Simulation summary

| formula | observed | functional | remark | result |
|---|---|---|---|---|
| hexagonal AgCoO₂(0001) grown on hexagonal BN(0001) | - | r2SCAN+rVV10 with HSE06 band edges | - | valence offset (film less substrate) 2.83 eV; conduction offset (film less substrate) 0.11 eV |
| HfO₂(210) (Pca2₁) grown on hexagonal ZnO(11-20), coincidence cell 2 | the interface of HfO2 with ZnO: conduction band offset = 2.29 eV (HfO2's edge is the higher) | r2SCAN+rVV10 with HSE06 band edges | - | valence offset (film less substrate) -0.737 eV; conduction offset (film less substrate) 2.78 eV |
| trigonal Mg₄Ta₂O₉(0001) grown on monoclinic La₂SiO₅(010) | - | r2SCAN+rVV10 with HSE06 band edges | - | valence offset (film less substrate) -0.639 eV; conduction offset (film less substrate) -0.994 eV |
| rhombohedral CdCl₂(0001) grown on monoclinic TiS₃(001), coincidence cell 2 | - | r2SCAN+rVV10 with HSE06 band edges | - | valence offset (film less substrate) -2.90 eV; conduction offset (film less substrate) 0.878 eV |
| cubic GaAs(110) grown on cubic La₂Hf₂O₇(110) | - | r2SCAN+rVV10 with HSE06 band edges | - | valence offset (film less substrate) 3.38 eV; conduction offset (film less substrate) -1.22 eV |
| rhombohedral Sb₂TeSe₂(0001) grown on monoclinic As₂Te₃(001) | - | r2SCAN+rVV10 with HSE06 band edges | - | valence offset (film less substrate) -0.28 eV |
| hexagonal BaAgSb(0001) grown on cubic GaAs(111)B | - | r2SCAN+rVV10 with HSE06 band edges | - | valence offset (film less substrate) 0.0467 eV; conduction offset (film less substrate) -0.904 eV |
| F-43m CdS(100) on F-43m InAs(100), fit 4 | - | r2SCAN+rVV10 with dielectric-dependent hybrid r2SCAN band edges | - | valence offset (film less substrate) -1.27 eV |
| Ia-3 Sc2O3(100) on Pmc21 AlGaN2(010) [wurtzite (10-10)] | - | r2SCAN+rVV10 with HSE06 band edges | - | valence offset (film less substrate) -1.16 eV; conduction offset (film less substrate) 0.134 eV |
| F-43m InSb(111)A on R-3c Al2O3(0001) | - | r2SCAN+rVV10 with HSE06 band edges | - | valence offset (film less substrate) 2.78 eV; conduction offset (film less substrate) -5.33 eV |
| cubic BaZrO₃(100) grown on tetragonal Cu₂CdSiTe₄(001) | - | r2SCAN+rVV10 with HSE06 band edges | - | valence offset (film less substrate) -2.18 eV; conduction offset (film less substrate) 1.36 eV |
| orthorhombic Ba₂ZnAs₂(010) grown on cubic SrTe(100) | - | r2SCAN+rVV10 with HSE06 band edges | - | valence offset (film less substrate) 0.853 eV; conduction offset (film less substrate) -0.228 eV |
| tetragonal InGaSb₂(100) [zincblende (110)] grown on cubic C(110) | - | r2SCAN+rVV10 with HSE06 band edges | - | valence offset (film less substrate) 0.33 eV; conduction offset (film less substrate) -4.86 eV |
| orthorhombic YCuS₂(100) grown on cubic SrTiO₃(100) | - | r2SCAN+rVV10 with HSE06 band edges | - | valence offset (film less substrate) 2.69 eV; conduction offset (film less substrate) 2.01 eV |
| Pmn21 Cu2CdSiS4(110) on P3121 Se(10-10) | - | r2SCAN+rVV10 with HSE06 band edges | - | valence offset (film less substrate) 0.01 eV; conduction offset (film less substrate) 0.79 eV |
| I4/mmm Ba2HfS4(001) on R-3c Al2O3(01-12) | - | r2SCAN+rVV10 with HSE06 band edges | - | valence offset (film less substrate) 2.18 eV; conduction offset (film less substrate) -4.39 eV |
| cubic La₂O₃(110) grown on cubic PbTiO₃(110) | - | r2SCAN+rVV10 with HSE06 band edges | - | valence offset (film less substrate) -1.23 eV; conduction offset (film less substrate) 0.973 eV |
| cubic GaSb(110) grown on orthorhombic GeF₂(011) | - | r2SCAN+rVV10 with HSE06 band edges | - | valence offset (film less substrate) 2.69 eV; conduction offset (film less substrate) -1.84 eV |
| cubic TaRuSb(100) grown on tetragonal Cu₂CdSiTe₄(001) | - | r2SCAN+rVV10 with HSE06 band edges | - | valence offset (film less substrate) 0.09 eV; conduction offset (film less substrate) 0.20 eV |
| cubic KH(110) grown on trigonal Si₃N₄(10-10) | - | r2SCAN+rVV10 with HSE06 band edges | - | valence offset (film less substrate) 1.04 eV; conduction offset (film less substrate) -0.60 eV |
| monoclinic Cu₂SnS₃(010) grown on monoclinic As₂Te₃(001) | - | r2SCAN+rVV10 with HSE06 band edges | - | valence offset (film less substrate) -0.48 eV; conduction offset (film less substrate) -0.54 eV |
| tetragonal CuAlTe₂(110) grown on tetragonal InGaAs₂(100) [zincblende (110)] | - | HSE06 hybrid DFT | not checked against measurements | valence offset (film less substrate) 0.01 eV; conduction offset (film less substrate) 1.53 eV |
| cubic SrS(100) grown on orthorhombic Sr₃As₄(110) | - | r2SCAN+rVV10 with HSE06 band edges | - | valence offset (film less substrate) -1.36 eV; conduction offset (film less substrate) 0.927 eV |
| I-42d MgGeP2(001) on P-4m2 InGaP2(001) [zincblende (100)] | - | HSE06 hybrid DFT | not checked against measurements | valence offset (film less substrate) -0.27 eV; conduction offset (film less substrate) 0.02 eV |